Simulation summary

Calculations on PbTl₂O₃ (Cmcm) with MACE-MPA-0 (machine-learned potential) yield a unit-cell volume (Z = 4) of 500.2 Å³ and a volume per atom of 20.84 Å³.

Calculations on CoV₂B₂H (P4/mbm) with r²SCAN yield a unit-cell volume of 95.52 Å³ and a number of atoms in the cell of 12.

With GGA-PBEsol, we obtain for Al₃Zn₄ (P6₃/m) a unit-cell volume (Z = 2) of 213.7 Å³ and a volume per atom of 15.27 Å³.

Calculations on CoMoAs2 (P63/mmc) with GGA-PBEsol yield a unit-cell volume (Z = 2) of 116.2 Å³.

With GGA-PBE, we obtain for SnGe₂O₆ (C2) a unit-cell volume (18 atoms) of 387.9 Å³.

With r2SCAN+rVV10, we obtain for SiS₂ (P2₁/c) a unit-cell volume of 274.6 Å³ and a number of atoms in the cell of 12.

Calculations on Mg₂SiGeSb₄ (I4̄) with GGA-PBEsol yield a unit-cell volume (16 atoms) of 487.5 Å³ and a volume per atom of 30.47 Å³.

With r2SCAN+rVV10, we obtain for ZnTl₂SiSe₄ (I4̄) a unit-cell volume (Z = 2) of 430.9 Å³.

Calculations on MoLi₃O₃F₃ (R3) with r²SCAN yield a unit-cell volume (hexagonal axes) of 302.9 Å³ and a number of formula units Z of 3.

With r²SCAN, we obtain for Hg₂Mg₂S₃Te (R3m) a unit-cell volume (hexagonal axes, 24 atoms) of 645.6 Å³ and a volume per atom of 26.90 Å³.

Calculations on Na3NpPu3S8 (R-3m) with r2SCAN+rVV10 yield a unit-cell volume (hexagonal axes) of 1117 Å³ and a number of formula units Z of 3.

With r²SCAN, we obtain for Mg₂LiNaF₆ (Amm2) a unit-cell volume (20 atoms) of 204.9 Å³ and a volume per atom of 10.24 Å³.

With HSE, we obtain for CdK₂Cl₂Br₂ (I4/mmm) a unit-cell volume of 453.9 Å³ and a number of formula units Z of 2.

Calculations on NbLi₂KSi₄O₁₂ (C2) with r²SCAN yield a unit-cell volume (40 atoms) of 470.8 Å³.

Calculations on SrCaS2 (R-3m) with SCAN+rVV10 yield a unit-cell volume (hexagonal axes) of 301.1 Å³, a number of atoms in the cell of 12 and a volume per atom of 25.09 Å³.

With GGA-PBEsol, we obtain for GaAsS₄ (I4̄) a unit-cell volume of 279.1 Å³, a number of formula units Z of 2 and a volume per atom of 23.25 Å³.

Calculations on Tl₂Fr₂I₃Br (Pm) with GGA-PBEsol yield a unit-cell volume of 377.1 Å³ and a number of formula units Z of 1.

With r²SCAN, we obtain for HgCu₂SiS₄ (I4̄2m) a unit-cell volume of 307.2 Å³ and a number of atoms in the cell of 16.

With DFT-LDA, we obtain for Bi₃Se₄ (R3̄m) a unit-cell volume (hexagonal axes) of 575.9 Å³, a number of formula units Z of 3 and a volume per atom of 27.42 Å³.

Calculations on Al₅Mn (P6₃22) with r²SCAN yield a unit-cell volume of 179.2 Å³ and a number of formula units Z of 2.

With GGA-PBEsol, we obtain for BaScCuS3 (Cmcm) a unit-cell volume (Z = 4) of 495.6 Å³.

Calculations on Cd₃SSeTe (I4mm) with PET-OMat-S (machine-learned potential) yield a unit-cell volume of 299.1 Å³ and a number of atoms in the cell of 12.

Calculations on NaCaLaF6 (P3) with HSE yield a unit-cell volume of 121.2 Å³ and a number of atoms in the cell of 9.

With r²SCAN, we obtain for AgCaAs (Pnma) a unit-cell volume (12 atoms) of 257.6 Å³.